DFT results

We ran r2SCAN+U on Sr3Fe2O4Cl2 [I4/mmm] and found that its unit-cell volume is 366.5 Å³ and its number of formula units Z is 2.